Computed values

formula; symmetry; theory; result
Cs2SiTe3; No. 12; r²SCAN; "volume of the unit cell 1155 Å³; number of atoms in the cell 24"
La2GaZn2Ge; No. 187; r²SCAN; "volume of the unit cell (Z = 1) 141.5 Å³; volume per atom 23.58 Å³"
MnV3Fe4Co4Si4; P-43m; GGA-PBE; "volume of the unit cell (Z = 1) 179.4 Å³; volume per atom 11.21 Å³"
Li4Sn; No. 166; r²SCAN; "volume of the unit cell (hexagonal axes) 269.4 Å³; number of atoms in the cell 15; volume per atom 17.96 Å³"
FeRu2Co2Pt4; No. 8; GGA-PBEsol; "volume of the unit cell 238.8 Å³; number of formula units Z 2"
CsCuBr3; No. 221; r²SCAN; volume of the unit cell (Z = 1) 141.8 Å³
NiAl2S4; No. 164; r2SCAN+U+rVV10; volume of the unit cell (Z = 1) 136.5 Å³
BaGeN2; No. 64; r2SCAN+rVV10; "volume of the unit cell 523.8 Å³; number of formula units Z 8"
In8Bi4SeS3; C222; r²SCAN; "volume of the unit cell 862.9 Å³; number of formula units Z 2"
SiI2Cl; No. 12; r²SCAN; volume of the unit cell (16 atoms) 664.6 Å³
ZrV6Ge4Si2; No. 191; GGA-PBE; volume of the unit cell (Z = 1) 193.2 Å³
NbTaN2; P-3m1; MACE-MPA-0 (machine-learned potential); "volume of the unit cell 43.62 Å³; number of atoms in the cell 4"
Mg2CdSb2; No. 156; HSE; "volume of the unit cell 131.9 Å³; number of formula units Z 1"
BaSrZr2O6; P4/mmm; GGA-PBEsol; "volume of the unit cell 143.7 Å³; number of formula units Z 1"
LaYO2Te; No. 107; HSE; "volume of the unit cell (Z = 2) 206.2 Å³; volume per atom 20.62 Å³"
Ag2In3; No. 12; GGA-PBEsol; "volume of the unit cell 209.9 Å³; number of formula units Z 2; volume per atom 20.99 Å³"